Compound & Symmetry & Method & Result \\
\hline
Ti-Pt compound Ti$_3$Pt$_4$ & R-3 & DFT-r2SCAN & formation energy relative to the convex hull 56 meV per atom; cohesive energy of the solid 6.21 eV/atom; DOS at the Fermi level 0.66 per eV per atom; unenhanced Sommerfeld coefficient γ 10.78 mJ/(mol K²); D$_{calc}$ 13.96 g cm⁻³; formation energy with SOC -0.945 eV/atom \\
Sr-Pt-In compound SrPtIn & Pnma & DFT-r2SCAN & formation energy relative to the convex hull 0.0 meV per atom; cohesive energy of the solid 4.17 eV/atom; DOS at the Fermi level 0.48 per eV per atom; unenhanced Sommerfeld coefficient γ 3.39 mJ/(mol K²); D$_{calc}$ 8.98 g cm⁻³; formation energy with SOC -0.853 eV/atom \\
Co-Zn compound Co$_7$Zn & Fm-3m & DFT-r2SCAN & formation energy relative to the convex hull 69 meV per atom; cohesive energy of the solid 4.27 eV/atom; DOS at the Fermi level 0.90 per eV per atom; unenhanced Sommerfeld coefficient γ 16.88 mJ/(mol K²); D$_{calc}$ 8.90 g cm⁻³ \\
Hf-Ti-Ta compound HfTi$_2$Ta & P4/mmm & DFT-r2SCAN & formation energy relative to the convex hull 69 meV per atom; cohesive energy of the solid 5.87 eV/atom; DOS at the Fermi level 0.91 per eV per atom; unenhanced Sommerfeld coefficient γ 8.56 mJ/(mol K²); D$_{calc}$ 9.96 g cm⁻³; formation energy with SOC 0.049 eV/atom \\
IrNb$_3$S$_8$ (iridium niobium sulfide) & C2/c & r²SCAN+rVV10 & formation energy relative to the convex hull 54 meV per atom; cohesive energy of the solid 5.39 eV/atom; DOS at the Fermi level 0.33 per eV per atom; unenhanced Sommerfeld coefficient γ 9.5 mJ/(mol K²); D$_{calc}$ 5.22 g cm⁻³; formation energy with SOC -1.011 eV/atom \\
Ti-W compound TiW$_2$ & Fmmm & DFT-r2SCAN & formation energy relative to the convex hull 64 meV per atom; cohesive energy of the solid 6.88 eV/atom; DOS at the Fermi level 0.84 per eV per atom; unenhanced Sommerfeld coefficient γ 5.94 mJ/(mol K²); D$_{calc}$ 14.38 g cm⁻³; formation energy with SOC 0.002 eV/atom \\
Nb-Au-Al compound NbAuAl & P-6m2 & DFT-r2SCAN & formation energy relative to the convex hull 113 meV per atom; cohesive energy of the solid 4.77 eV/atom; DOS at the Fermi level 0.64 per eV per atom; unenhanced Sommerfeld coefficient γ 4.53 mJ/(mol K²); D$_{calc}$ 10.4 g cm⁻³; formation energy with SOC -0.320 eV/atom \\
Ba2MgCu3Sb4 & P-4m2 & r²SCAN+rVV10 & formation energy relative to the convex hull 15 meV per atom; cohesive energy of the solid 3.63 eV/atom; DOS at the Fermi level 0.10 per eV per atom; unenhanced Sommerfeld coefficient γ 2.4 mJ/(mol K²); D$_{calc}$ 6.60 g cm⁻³; formation energy with SOC -0.641 eV/atom \\
Zn-Ga compound Zn$_5$Ga & Amm2 & DFT-r2SCAN & formation energy relative to the convex hull 51 meV per atom; cohesive energy of the solid 1.65 eV/atom; DOS at the Fermi level 0.24 per eV per atom; unenhanced Sommerfeld coefficient γ 3.36 mJ/(mol K²); D$_{calc}$ 7.22 g cm⁻³ \\
Y$_2$NiIr$_3$P$_4$ (yttrium nickel iridium phosphide) & P-4m2 & DFT-r2SCAN & formation energy relative to the convex hull 86 meV per atom; cohesive energy of the solid 5.84 eV/atom; DOS at the Fermi level 0.42 per eV per atom; unenhanced Sommerfeld coefficient γ 9.9 mJ/(mol K²); D$_{calc}$ 9.83 g cm⁻³; formation energy with SOC -1.051 eV/atom \\
SrIr$_2$As$_2$ (strontium iridium arsenide) & I4/mmm & DFT-r2SCAN & formation energy relative to the convex hull 123 meV per atom; cohesive energy of the solid 4.96 eV/atom; DOS at the Fermi level 0.35 per eV per atom; unenhanced Sommerfeld coefficient γ 4.10 mJ/(mol K²); D$_{calc}$ 10.65 g cm⁻³; formation energy with SOC -0.593 eV/atom \\
Rb5O2Cl2 & C2/m & r²SCAN+rVV10 & formation energy relative to the convex hull 80 meV per atom; cohesive energy of the solid 2.97 eV/atom; DOS at the Fermi level 0.19 per eV per atom; unenhanced Sommerfeld coefficient γ 4.14 mJ/(mol K²); D$_{calc}$ 3.21 g cm⁻³ \\